L21 AlFeCo₂ by WC → magnetic moment 4.98 μB per formula unit
BiAgBa₂O₆ (space group Fm3̄m) by DFT-r2SCAN → magnetic moment per formula unit 0.00 μB
InV₂C (space group P6₃/mmc) by DFT-r2SCAN → total magnetic moment 0.00 μB per formula unit
NbRbSe₃ (space group P2₁2₁2₁) by r2SCAN+rVV10 → magnetic moment 0.00 μB/formula unit
C₁₄H₂₂CoN₄O₁₀ (space group P1̄) by r2SCAN+rVV10 → net magnetic moment 3.00 μB/formula unit
Fe₃AlCo₄ (space group Im3̄m) by DFT-PBE → total magnetic moment 14.11 μB per formula unit
In₇Ni₁₄Co (space group C2/m) by DFT-r2SCAN (remark: the magnetic order is undecided) → magnetic moment 6.29 μB/formula unit
CoCs₃O₄ (space group I4̄2m) by r2SCAN+U → total spin moment per formula unit 0.00 μB
RbInO2 (space group R-3m) by DFT-r2SCAN → total magnetic moment per formula unit 0.00 μB
Ga₂PdTe₄ (space group I4/m) by r2SCANh → total magnetic moment per formula unit 0.00 μB
Cr3Pd12Al (space group P4/mmm) by DFT-r2SCAN → magnetic moment 0.00 μB/formula unit
wurtzite-stannite copper cadmium germanium sulfide (space group Pmn2₁) by DFT-r2SCAN → net moment 0.00 μB/formula unit